First-principles data

compound  symmetry  case  method  remark  result
ordered MgTe0.75Se0.25  #115  free holes  r2SCAN + SOC  -  peak τ-scaled power factor σS²/τ at room temperature under the constraint abs(S) ≥ 100 μV K⁻¹ 7.0 ×10¹⁰ W/(m K² s)
Ag5PSe6  #12  -  DFT (r2SCAN)  -  mean Ag Bader volume 18.7 Å3; mean P Bader volume 14.5 Å3; mean Se Bader volume 23.4 Å3
AlF3  P4/mbm  (110) surface, ending in 2 F (out of 3 F) over F (out of 3 F) and Al2F2, from the bulk band edges  DFT (r2SCAN)  -  surface electron affinity χ 4.5 eV
FeCoAl12  #38  -  DFT (r2SCAN)  -  a-axis resistivity at room temperature 28 μΩ-cm; b-axis resistivity at room temperature 51 μΩ-cm; resistivity parallel to c at room temperature 32 μΩ-cm
ZnGeN2  I-42d  -  DFT (r2SCAN)  -  mean linear expansion coefficient α at 100 K 1.1 ppm/°C; mean linear expansion coefficient α at 200 K 3.0 ppm/°C; mean linear expansion coefficient α at room temperature 4.4 ppm/°C; mean linear expansion coefficient α at 400 K 5.3 ppm/°C; mean linear expansion coefficient α at 500 K 5.8 ppm/°C; mean linear expansion coefficient α at 700 K 6.3 ppm/°C
Y3RuZn2  #123  -  DFT (r2SCAN)  -  nearest-neighbour Y–Ru distance 2.96 Å; nearest-neighbour Y–Zn distance 3.06 Å
BiTaO4  #30  conduction electrons  r2SCAN + SOC  -  thermoelectric power at 600 K and a carrier density of 1e+18 cm⁻³ -728 uV/K; thermoelectric power at 600 K and a carrier density of 1e+19 cm⁻³ -530 uV/K; thermoelectric power at 600 K and a carrier density of 1e+20 cm⁻³ -332 uV/K; thermoelectric power at 600 K and a carrier density of 1e+21 cm⁻³ -145 uV/K
Ba2ScGaS5  #36  temperature: 600 K  r2SCAN+rVV10  -  force from third-order IFCs as % of that from second-order IFCs at classical thermal displacements 27; % of heat-carrying phonon scattering from 4ph processes 12; Wigner coherence term as a percentage of total κ_L 14
Nb3Al2C  P4132  Pb substituting for Nb, 1 in 24  DFT (r2SCAN)  -  substitution energy 4.7 eV
Rb6Sn3Cl14  #143  -  r2SCAN+rVV10  -  Bader partial charge averaged over Rb sites 0.87 e; Bader partial charge averaged over Sn sites 1.57 e; Bader partial charge averaged over Cl sites -0.71 e
Al2GeSe  #122  -  DFT (r2SCAN)  -  conduction band edge slope dE_c/dT at room temperature with fixed lattice parameters -0.19 meV/K; zero-point renormalization of the conduction band minimum at fixed lattice parameters -39 meV; conduction band edge shift at room temperature (fixed lattice) -77 meV
LuGaB2O6  #148  -  DFT (PBEsol)  -  volume 10 Å3/atom
TbWB4  #55  -  hybrid DFT (HSE06)  4f levels left out  theoretical smallest direct gap 0.52 eV
CuZn2IrO6  #14  -  r2SCAN+U  -  modulus of the Cu atomic spin moment with SO coupling 0.57 μ_B; modulus of the Ir atomic spin moment with SO coupling 0.84 μ_B; total spin mag. moment incl. SO coupling 0.05 μB per formula unit
BaLaAlTe4  P21/m  -  r2SCAN+rVV10  -  electron DOS effective mass 0.51 mₑ; conduction band effective density of states N_c at room temperature 9e+18 cm^-3; energy difference between the first and second conduction bands 0.81 eV; hole effective mass m_p* 0.48 mₑ; hole density-of-states effective mass 0.80 mₑ; effective valence band density of states (300 K) 1.8e+19 cm^-3
KAuSe2  #127  -  r2SCAN + SOC  The undoped crystal's own electrons and holes change the coefficient by 10 μV/K or more up to 10¹⁹ per cm³ at 900 K, and the second set's often at heavier doping and lower temperature too. Those values, of which some even have their sign reversed, hang on the gap, and on giving electrons and holes the same relaxation time. r2SCAN usually makes a gap too narrow. HSE06 gives these bands a gap of 1.60 eV  Seebeck coefficient S (undoped, DOS scattering, 600 K) 57 uV/K; Seebeck coefficient S (undoped, DOS scattering, 900 K) -53 uV/K
Ag2NbV2S6  P-1  -  r2SCAN shifted to the HSE06 gap  -  theoretical onset energy in excess of the band gap E_g 0.18 eV; lowest photon energy with direct absorption coefficient α_dir ≥ 10 μm⁻¹ 1.14 eV; 589 nm absorption coefficient due to k-conserving transitions 29 per μm; maximum theoretical PV efficiency for a 0.5-micrometer-thick absorber (direct absorption only) 23.3 %
NaFe2I2Br6  #2  -  r2SCAN+U+rVV10  -  magnetization M 0.0 μB per atom
BaLa2O2  #139  -  r2SCAN+rVV10  -  Ba-5d N(E_F) per eV per Ba atom 0.82; La-5d N(E_F) per eV per La atom 0.44; La-4f N(E_F) per eV per La atom 0.064; O-2p N(E_F) per eV per O atom 0.026
sapphire (Al2O3)  -  Hf_Al–H_i complex  DFT (r2SCAN)  -  (+2/0) level relative to the valence band maximum 3.37 eV; (0/-1) level relative to the valence band maximum 6.79 eV; (-1/-2) level relative to the valence band maximum 7.27 eV
SrIr3Te6  #162  neutral V_Sr, strontium-rich environment  DFT (r2SCAN)  -  E_f 3.9 eV
La4TaN5  #79  -  the RPA on the rivals' mixture (on r2SCAN's orbitals)  -  energy above the mixture of competing phases (RPA) 26 meV per atom
La2Cu2I  #187  -  r2SCAN+rVV10  -  energy above hull (E_hull) 0.0 meV per atom; cohesive energy 4.31 eV/atom; ρ 6.52 g/cm³; formation enthalpy with spin-orbit coupling -0.671 eV/atom
Ca2ZnO3  #62  -  DFT (PBEsol)  -  shear modulus (VRH average) 60.12 GPa; VRH Young's modulus 153.2 GPa; Voigt-Reuss-Hill Poisson ratio ν_VRH 0.274; polycrystalline longitudinal sound velocity 6.674 km s⁻¹; aggregate shear-wave velocity V_S 3.722 km s⁻¹
Mg2CoRuGe2  #72  -  DFT (r2SCAN)  -  elastic constant C44 41.3 GPa; elastic constant C55 74.1 GPa; elastic constant C66 40.7 GPa
Bi2Te3  #160  -  r2SCAN+rVV10 and r2SCAN  signs depend on the cell's orientation  piezoelectric coefficient d15 15.1 pC/N; piezoelectric coefficient d22 -2.5 pC/N; piezoelectric coefficient d31 -0.2 pC/N; piezoelectric coefficient d33 5.0 pC/N
CrOF  #59  -  r2SCAN + SOC  -  μ_orb of Cr (spins ∥ b) -0.025 μ_B; Cr orbital magnetic moment (spin quantization axis along a) -0.024 μ_B
Sc5Mg4Rh  #123  -  DFT (r2SCAN)  -  formation energy per atom -0.2 eV/atom
SnMoN2  #61  -  r2SCAN+rVV10  -  ρ 7.19 g/cm³; energy relative to competing phases 39 meV per atom; cohesive energy 5.10 eV/atom; total density of states (TDOS) at E_F 0.03 per eV per atom
La2BiCuSe5  #36  -  r2SCAN+rVV10 shifted to the HSE06 gap  -  n_a(589 nm) 4.21; refractive index for 589 nm light polarised parallel to the b-axis 4.37; index of refraction for c-polarized light (589 nm) 3.88
LiTlI4  I-4  -  r2SCAN shifted to the HSE06 gap + SOC  -  ordinary index n_o at 589 nm (E ⊥ c) 2.76; index of refraction for c-polarized light (589 nm) 2.81
IrB  #63  -  DFT (r2SCAN)  -  Drude plasma energy 3.7 eV; rms Fermi velocity √⟨v_F²⟩ 0.75 ×10⁶ m/s; ħω_ln 16 meV; ħω̄_2 36 meV; λ⟨ω²⟩ 180 meV²; phonon energy ħω where cumulative λ(ω) reaches λ/2 13 meV